Simulation summary

Formula & Space group & Theory & Pressure derivative of the highest mode frequency [cm-1/GPa] & Mode Grüneisen parameter of the highest-frequency phonon & Minimum mode Grüneisen parameter for frequencies at or above 50 cm-1 & Bulk modulus (K) [GPa] & lab value \\
\hline
monoclinic AlNbO4 & C2/m, no. 12 & r2SCAN & 5.4 & 1.12 & -0.95 & 193 & - \\
MgCu2 & Fd-3m & r2SCAN & 6.5 & 2.19 & 0.4 & 104 & bulk modulus = 88 GPa (single crystal, 300 K, adiabatic, from single-crystal elastic constants) \\
SrCuSF & P4/nmm, no. 129 & r2SCAN & 5.7 & 1.29 & 1.15 & 74 & - \\
stannite-type Cu2FeGeSe4 & - & r2SCAN & 4.3 & 1.13 & -1.3 & 68 & - \\
Ag2Ga2TeS3 & C2, no. 5 & r2SCAN & 8.6 & 1.48 & 0.5 & 59 & - \\
Ti4N3 & Cmmm, no. 65 & r2SCAN & 3.5 & 1.34 & 0.72 & 239 & - \\
Zn4MnTe4Se & I-4, no. 82 & r2SCAN+rVV10 & 7.5 & 1.91 & -1.0 & 53 & - \\
YPtSn & P-62m, no. 189 & r2SCAN & 2.7 & 1.71 & 1.6 & 119 & - \\